DFT results

Compound	Space group	System	Functional	Remark	Result	measured
GaCo3Zr2	P63/mmc, hexagonal	compare: mixture	PBEsol against the same mixture relaxed again	-	PBEsol energy relative to the mixture of competing phases -62 meV/atom	-
LiSrScBr6	P-31c	-	r²SCAN+rVV10	-	average volume of lithium atoms by Bader partitioning 3.8 Å3; average volume of strontium atoms by Bader partitioning 19.8 Å3; average volume of scandium atoms by Bader partitioning 10.4 Å3; average volume of bromine atoms by Bader partitioning 38.8 Å3	-
GaSr3As3	Pnma, orthorhombic	-	r²SCAN+rVV10	-	shortest Ga–As bond length 2.48 Å; shortest Sr–Ga bond length 3.10 Å; shortest Sr–As bond length 3.13 Å	-
C6H11BrO2	P21/c	-	r²SCAN+rVV10	-	hull distance 99 meV/atom; atomization energy per atom 4.33 eV per atom; calculated density 1.78 g cm⁻³	-
AgMgP	P4/nmm, tetragonal	-	HSE	doubtful: it includes the strain energy of another functional's geometry	formation enthalpy -0.33 eV per atom	-
BiSnBa2As	P21/m, monoclinic	-	r²SCAN+rVV10	-	Ba 5d projected DOS at the Fermi level (states/eV per Ba atom) 0.031; Sn 5s projected DOS at the Fermi level (states/eV per Sn atom) 0.029; Sn 5p projected DOS at the Fermi level (states/eV per Sn atom) 0.048; Bi 6s projected DOS at the Fermi level (states/eV per Bi atom) 0.007; Bi 6p projected DOS at the Fermi level (states/eV per Bi atom) 0.15; As 4s projected DOS at the Fermi level (states/eV per As atom) 0.001	-
ZnPdMgSc	F-43m, cubic	-	r²SCAN	-	ω_p 5.93 eV; rms Fermi velocity ⟨v_F²⟩^(1/2) 6.64 ×10⁵ m/s; resistivity–mean free path product (ρλ) 9.60 ×10⁻¹⁶ Ω m²	-
Cu2AuBa	R-3m, rhombohedral	-	r²SCAN+rVV10	-	V/N 22.6 Å^3/atom	-
Pb2K2O3	I213, cubic	-	r²SCAN with spin–orbit coupling	-	Seebeck coefficient S (undoped, DOS scattering, 900 K) 440 μV/K	-
CrFe2I8	Cm, monoclinic	-	r²SCAN+U+rVV10	-	shortest Fe–I bond length 2.50 Å; shortest Cr–I bond length 2.73 Å	-
AgGa(S1−xSex)2 (x = 0.104)	I-42d, tetragonal	configurationally random alloy	HSE	-	theoretical energy band gap 2.13 eV	-
Ti2Si2O7	C2/m, monoclinic	uniaxial strain ε = +2.25% along [010]	vdW-DF	-	average DOS within approximately ±0.4 eV of the Fermi level 0.458 states/eV per atom; spin polarization around the Fermi energy 93.39 %; highest spin moment of any atom 0.914 Bohr magnetons	-
Zn2CaN2	P-3m1, trigonal	-	r²SCANh	-	formation enthalpy -0.55 eV per atom	-
TaTe2Se2	Pma2, orthorhombic	-	PBEsol+SOC	-	average DOS within approximately ±0.4 eV of the Fermi level 0.329 states/eV per atom	-
ordered Hf0.5Zr0.5O2	Pc, monoclinic	complex formed by a La-on-Hf substitution and a F-on-O substitution, long-range-ordered alloy	PBE0	the host may rearrange around F_O–La_Hf(+2)	(+2/+1) charge transition level above the VBM 0.88 eV	-
Au4Pd2Sr	I4/mmm, tetragonal	-	HSE	-	average DOS within approximately ±0.2 eV of the Fermi level 0.242 states/eV per atom	-
ZnPt3V2	P4/mmm, tetragonal	uniaxial strain ε = -1.5% along [001]	GGA-PBEsol	-	V/N 13.8 Å^3/atom	-
27R-silicon carbide	R3m, rhombohedral	-	r²SCANh, of the electrons alone, at long wavelengths	-	double refraction 0.051; refractive index 2.527	SiC (moissanite, P63mc): size of the birefringence 0.043 (synthetic); SiC (wurtzite, P63mc): refractive index 2.654
Hf2SeS2	Immm, orthorhombic	-	r²SCAN	-	real part of the dielectric function at 633 nm 4.2; imaginary permittivity ε″ at 633 nm 4.2	-
Al2Ir2FeMnNb2	P-4m2, tetragonal	-	LDA	-	V/N 13.6 Å^3/atom	-
VZn2BiO6	P-1, triclinic	vanadium vacancy	r²SCAN with HSE06 band edges	-	no. of unpaired e⁻ (charge +2) 1; no. of unpaired e⁻ (charge +1) 0.00; no. of unpaired e⁻ (charge 0) 1; no. of unpaired e⁻ (charge -1) 0.00; no. of unpaired e⁻ (charge -2) 1	-
Ga2TeSe2	I41md	holes	HSE06 with spin–orbit coupling	-	S (900 K, doping 1e+18 cm⁻³) 653 μV/K; S (900 K, doping 1e+19 cm⁻³) 456 μV/K; S (900 K, doping 1e+20 cm⁻³) 271 μV/K; S (900 K, doping 1e+21 cm⁻³) 127 μV/K	-
Al2S2Se	I41md	neutral Se vacancy, 40-atom cell, from the pure elements	r²SCAN	-	formation energy 3.35 eV	-
Ir3Mn2La	P6/mmm, hexagonal	-	r²SCAN	-	magnetization M 1.16 μ_B/atom	-